Simulation summary

Interstitial H in Sr2Ni2Cu15 (space group R-3m) was studied in DFT (r2SCAN), where its binding energy of a single interstitial H atom equals 0.10 eV, its ΔV_rel(H_i) equals 1.4 Å^3 and its change in total cell magnetisation on addition of one hydrogen atom equals 0.00 μB.